Within r²SCAN, LiCa2IrO6 [#14] is found to have a magnetisation of 0.20 T and a spin polarisation at Fermi level of 100 %.